Simulation summary

At the vdW-DF3-opt1 level, MgPd3 (Pmmn) shows an electronic DOS in a window of about ±0.2 eV centered on the Fermi energy of 0.752 states/eV per atom.

At the r²SCAN with HSE06 band edges level, a N$_\text{O}$ center in bismuth platinate pyrochlore (48f position, fractional coordinates 0.42, 0.12, 0.12, with the compound's decomposition products as reservoirs) shows a formation energy with the Fermi level at midgap of 2.71 eV.

At the r²SCAN shifted to the HSE06 gap level, LaPdF$_{6}$ (P-1) shows a RI (long-wavelength limit) of 1.74, an electronic contribution to the dielectric constant of 3.01, a refractive index n (λ = 589 nm) of 1.77, a Δn(λ → ∞) of 0.147, an optical birefringence at 589 nm of 0.163 and a reciprocal dispersive power of 22.

At the r²SCAN level, MoPt8 (I4/mmm) shows a volume per atom of 15.2 Å3/atom.

According to HSE, PZT 80/20 (Cm) has an electronic contribution to the dielectric constant of 5.20, a n of 2.28, a refractive index anisotropy (Δn) of 0.071, a normal-incidence reflectance below the band gap of 0.152 and a clamped-ion polarisability of 50.0 Å³ per formula unit.

According to r²SCAN+rVV10, C$_{20}$H$_{14}$I$_{2}$N$_{4}$O$_{2}$ (P-1) has an energy above the hull (EAH) of 407 meV/atom, a cohesive energy E$_{c}$ of 5.04 eV/atom, a mass density of 1.99 g/cm3 and a formation energy with SOC of 0.074 eV/atom.

At the r²SCAN+rVV10 shifted to the HSE06 gap level, half-Heusler LiMgBi (F-43m) shows an α$_{dir}$(589 nm) of 7.0 per μm and an ideal solar cell efficiency for a 0.5 μm thick absorber with direct absorption only of 30.0 %.

At the r²SCAN level, potassium aluminum tetrafluoride (P4/mmm) shows an average Bader volume per K atom of 20.4 Å³, an average Bader volume per Al atom of 3.0 Å³ and an average Bader volume per F atom of 14.4 Å³.

According to GGA-PBEsol, SrPdAgAsSb (P4/nmm) has a formation enthalpy of -0.59 eV/atom.

According to r²SCAN, CsK2IrO4 (I4/mmm) has a formation enthalpy of -1.33 eV/atom.

At the r²SCAN with HSE06 band edges level, a Pb$_\text{Bi}$ center in Ca$_{2}$BiO$_{2}$(AsO$_{4}$) (Cmc2$_{1}$) (in the growth limit that most favours this defect) shows a formation energy (charge 0, Fermi level at VBM) of 0.59 eV and a formation energy (charge -1, Fermi level at VBM) of 2.30 eV.

According to rVV10, a Cd$_\text{Pu}$ center in plutonium tribromide (Cmcm) (site fraction 1/6) has a unit-cell parameter a of 4.030 angstrom, a b-axis length of 12.72 angstrom, a c of 9.238 angstrom, an average distance from the dopant site to its 8 nearest neighbors of 3.017 angstrom and a ΔV$_{atom}$/V$_{atom}$ of -1.356 %.